DFT results

Q: What does r2SCAN+rVV10 give for K3ErCl6 (P2_1/c, no. 14)?
A: The elastic constant (C46) is -1.1 GPa.

Q: What does r²SCAN give for Ba3Zn2In4 (C2/m, no. 12)?
A: The elastic constant (C44) is 27.8 GPa, the elastic constant (C55) is 17.8 GPa, the elastic constant (C66) is 24.6 GPa, the elastic constant (C15) is -6.1 GPa, the elastic constant (C25) is -0.4 GPa and the elastic constant (C35) is -8.5 GPa.

Task: estimate the r²SCAN result for Y4Mg2C (Cmmm, no. 65).
Answer: elastic constant (C11) 112 GPa, elastic constant (C12) 33.9 GPa, elastic constant (C13) 33.2 GPa, elastic constant (C22) 83.0 GPa, elastic constant (C23) 36.9 GPa and elastic constant (C33) 105 GPa

Task: estimate the r²SCAN result for Sc4AsS3 (I4/mmm, no. 139).
Answer: elastic constant (C11) 239 GPa, elastic constant (C12) 32.9 GPa, elastic constant (C13) 33.0 GPa, elastic constant (C33) 235 GPa, elastic constant (C44) 43.3 GPa and elastic constant (C66) 42.4 GPa

Task: estimate the r²SCAN result for Mg5HfPt6 (Cmmm, no. 65).
Answer: elastic constant (C44) 88.8 GPa, elastic constant (C55) 83.2 GPa and elastic constant (C66) 73.6 GPa

Q: What does r2SCAN+U give for scandium chromite (P2_13, no. 198)?
A: The elastic constant (C11) is 315 GPa, the elastic constant (C12) is 146 GPa and the elastic constant (C44) is 113 GPa.

Q: What does r²SCAN give for rhodium orthovanadate (Cmcm, no. 63)?
A: The elastic constant (C44) is 77.7 GPa, the elastic constant (C55) is 57.6 GPa and the elastic constant (C66) is 45.9 GPa.

Task: estimate the r²SCAN result for LaTeO4F (C2/m).
Answer: elastic constant (C44) 1.0 GPa, elastic constant (C55) 22.4 GPa, elastic constant (C66) 5.7 GPa, elastic constant (C15) 15.5 GPa, elastic constant (C25) 1.7 GPa and elastic constant (C35) 9.6 GPa

Task: estimate the r²SCAN result for Rh2Pt8Zn (C2/m, no. 12).
Answer: elastic constant (C11) 360 GPa, elastic constant (C12) 210 GPa, elastic constant (C13) 168 GPa, elastic constant (C22) 346 GPa, elastic constant (C23) 209 GPa and elastic constant (C33) 366 GPa

Task: estimate the r²SCAN result for tetracalcium phosphate (Ca4O(PO4)2).
Answer: elastic constant (C46) 1.5 GPa

Task: estimate the r²SCAN result for Sc2Pd3Pt3 (Pmmm, no. 47).
Answer: elastic constant (C11) 255 GPa, elastic constant (C12) 157 GPa, elastic constant (C13) 150 GPa, elastic constant (C22) 254 GPa, elastic constant (C23) 153 GPa and elastic constant (C33) 252 GPa

Task: estimate the r2SCAN+rVV10 result for C4H6AgN3O3S (P-1, no. 2).
Answer: elastic constant (C44) 11.9 GPa, elastic constant (C55) 9.0 GPa, elastic constant (C66) 10.5 GPa, elastic constant (C14) -3.1 GPa, elastic constant (C15) -0.9 GPa and elastic constant (C16) -7.8 GPa